DFT results

With r2SCAN, we obtain for Sr2Mg3ZnSn4 (P-4m2, No. 115) an energy above hull (E_hull) of 56 meV atom⁻¹, a cohesive energy per atom of 2.76 eV/atom, a total density of states (TDOS) at E_F of 0.18 per eV per atom, an unrenormalized Sommerfeld coefficient γ_0 of 4.2 mJ/(mol K²), a calculated density of 4.84 g/cm³ and a formation energy with SOC of -0.437 eV/atom.
With r2SCAN, we obtain for PdCrIrO6 (P-31c) an energy above hull (E_hull) of 80 meV atom⁻¹, a cohesive energy per atom of 4.66 eV/atom, a total density of states (TDOS) at E_F of 0.27 per eV per atom, an unrenormalized Sommerfeld coefficient γ_0 of 5.67 mJ/(mol K²), a calculated density of 8.06 g/cm³ and a formation energy with SOC of -1.144 eV/atom.
With r2SCAN+rVV10, we obtain for amorphous B0.3C0.56N0.14 (2.801 g/cm3) (remark: a learned potential made the glass) a vibrational entropy S_vib at room temperature of 0.647 k_B per atom and a phonon zero-point energy of 153 meV atom⁻¹.
Calculations on La2Pt4AuSb3 (P-4m2, No. 115) with r2SCAN yield an energy above hull (E_hull) of 29 meV atom⁻¹, a cohesive energy per atom of 5.09 eV/atom, a total density of states (TDOS) at E_F of 0.39 per eV per atom, an unrenormalized Sommerfeld coefficient γ_0 of 9.2 mJ/(mol K²), a calculated density of 11.98 g/cm³ and a formation energy with SOC of -0.900 eV/atom.
Calculations on SrInF5 (C2/c, No. 15) with r2SCAN yield a phonon contribution to the entropy (T = 50 K) of 25.2 J/(mol K), a phonon contribution to the entropy (T = 100 K) of 72.1 J/(mol K), a phonon contribution to the entropy (T = 200 K) of 151.9 J/(mol K), a phonon contribution to the entropy (T = 298 K) of 210.0 J/(mol K), a phonon contribution to the entropy (T = 600 K) of 323.4 J/(mol K) and a phonon contribution to the entropy (T = 1000 K) of 410.2 J/(mol K).
Calculations on La3Mg4Al2 (C2/m) with r2SCAN yield an energy above hull (E_hull) of 102 meV atom⁻¹, a cohesive energy per atom of 3.05 eV/atom, a total density of states (TDOS) at E_F of 0.71 per eV per atom, an unrenormalized Sommerfeld coefficient γ_0 of 15.12 mJ/(mol K²) and a calculated density of 3.81 g/cm³.
With r2SCAN+U+rVV10, we obtain for NaMo2O2Cl6 (C2/m, No. 12) an energy above hull (E_hull) of 24 meV atom⁻¹, a total density of states (TDOS) at E_F of 0.22 per eV per atom, an unrenormalized Sommerfeld coefficient γ_0 of 5.8 mJ/(mol K²) and a calculated density of 3.29 g/cm³.
Calculations on Ir3Pd (Pmmn, No. 59) with PBEsol+DMFT yield an electronic specific heat coefficient of 16.448 mJ/(mol K²).
With r2SCAN+rVV10, we obtain for MnPdTe2 (R3m, No. 160) an energy above hull (E_hull) of 105 meV atom⁻¹, a cohesive energy per atom of 3.59 eV/atom, a total density of states (TDOS) at E_F of 0.41 per eV per atom, an unrenormalized Sommerfeld coefficient γ_0 of 3.84 mJ/(mol K²), a calculated density of 6.75 g/cm³ and a formation energy with SOC of -0.360 eV/atom.
Calculations on amorphous Hf0.58Si0.27Al0.15O1.925 with r2SCAN+rVV10 (remark: a learned potential made the glass) yield a vibrational entropy S_vib at room temperature of 2.14 k_B per atom and a phonon zero-point energy of 80.8 meV atom⁻¹.
With PBEsol+DMFT, we obtain for MnFe2Ni (R-3m) an electronic specific heat coefficient of 32.712 mJ/(mol K²).
With r2SCAN, we obtain for HfRhCuZn (I-4m2, No. 119) an energy above hull (E_hull) of 102 meV atom⁻¹, a cohesive energy per atom of 4.76 eV/atom, a total density of states (TDOS) at E_F of 0.25 per eV per atom, an unrenormalized Sommerfeld coefficient γ_0 of 2.36 mJ/(mol K²), a calculated density of 11.49 g/cm³ and a formation energy with SOC of -0.467 eV/atom.
With r2SCAN+rVV10, we obtain for amorphous In0.88W0.12Ox (remark: a learned potential made the glass) a vibrational entropy S_vib at room temperature of 2.71 k_B per atom and a phonon zero-point energy of 62.4 meV atom⁻¹.
Calculations on MgTi5Ga3 (P63/mcm, No. 193) with r2SCAN yield an energy above hull (E_hull) of 46 meV atom⁻¹, a cohesive energy per atom of 4.14 eV/atom, a total density of states (TDOS) at E_F of 0.74 per eV per atom, an unrenormalized Sommerfeld coefficient γ_0 of 15.66 mJ/(mol K²) and a calculated density of 5.38 g/cm³.
Calculations on ZrB3 (P-3m1, No. 164) with PET-MAD, harmonic, on a structure that the potential relaxed and DFT didn't yield an edge ratio ν_high/ν_low of the lowest-lying vibrational band gap predicted by an ML potential (1 for a gapless spectrum) of 1.02, a zero-point vibrational energy (ZPVE) from a machine-learning interatomic potential of 94.8 meV atom⁻¹ and a harmonic lattice entropy at 298 K from ML force field phonons of 47.2 J/(mol K).
Calculations on Ce2Rh3Ge5 (Ibam) with r2SCAN yield an energy above hull (E_hull) of 0.0 meV atom⁻¹, a cohesive energy per atom of 5.23 eV/atom, a total density of states (TDOS) at E_F of 0.69 per eV per atom, an unrenormalized Sommerfeld coefficient γ_0 of 16.2 mJ/(mol K²) and a calculated density of 8.59 g/cm³. Experimentally, it has a Sommerfeld coefficient of 440 mJ/(mol K²) (low-temperature value, ambient pressure).
Calculations on amorphous Mo0.58Ti0.09N0.33 with r2SCAN (remark: a learned potential made the glass; some cells are partly ordered) yield a total density of states (TDOS) at E_F of 0.51 per eV per atom and a bare Sommerfeld coefficient of 1.4 ×10⁻⁴ k_B/K per atom.
Calculations on LaYFe10 (Pmmm, No. 47) with r2SCAN yield an energy above hull (E_hull) of 74 meV atom⁻¹, a cohesive energy per atom of 4.49 eV/atom, a total density of states (TDOS) at E_F of 0.77 per eV per atom, an unrenormalized Sommerfeld coefficient γ_0 of 21.8 mJ/(mol K²) and a calculated density of 7.04 g/cm³.
With r2SCAN, we obtain for La2Ir4GaP3 (P-4m2) an energy above hull (E_hull) of 58 meV atom⁻¹, a cohesive energy per atom of 5.96 eV/atom, a total density of states (TDOS) at E_F of 0.55 per eV per atom, an unrenormalized Sommerfeld coefficient γ_0 of 12.9 mJ/(mol K²), a calculated density of 11.62 g/cm³ and a formation energy with SOC of -1.017 eV/atom.
With PBEsol+DMFT, we obtain for Hf4FeNiAs2 (Pm, No. 6) an electronic specific heat coefficient of 14.904 mJ/(mol K²).
With r2SCAN, we obtain for Y3PtO (Cmcm) an energy above hull (E_hull) of 63 meV atom⁻¹, a cohesive energy per atom of 6.00 eV/atom, a total density of states (TDOS) at E_F of 0.67 per eV per atom, an unrenormalized Sommerfeld coefficient γ_0 of 7.95 mJ/(mol K²), a calculated density of 7.67 g/cm³ and a formation energy with SOC of -1.824 eV/atom.
Calculations on K3Ag2Br7 (I4/mmm) with r2SCAN+rVV10 yield an energy above hull (E_hull) of 19 meV atom⁻¹, a cohesive energy per atom of 2.78 eV/atom, a total density of states (TDOS) at E_F of 0.17 per eV per atom, an unrenormalized Sommerfeld coefficient γ_0 of 4.9 mJ/(mol K²) and a calculated density of 3.97 g/cm³.
Calculations on Ti2Rh2Co2ZnAl (Pmmm, No. 47) with PBEsol+DMFT yield an electronic specific heat coefficient of 14.376 mJ/(mol K²).
With r2SCAN, we obtain for Zr3TaC4 (Cmmm, No. 65) an energy above hull (E_hull) of 1 meV atom⁻¹, a cohesive energy per atom of 7.89 eV/atom, a total density of states (TDOS) at E_F of 0.19 per eV per atom, an unrenormalized Sommerfeld coefficient γ_0 of 3.60 mJ/(mol K²), a calculated density of 8.35 g/cm³ and a formation energy with SOC of -0.957 eV/atom.